Computed values

Crystal	Space group	Theory	Net magnetic moment [μB per formula unit]
LaRhAl4Si2	P4/mmm	DFT (r2SCAN)	0.00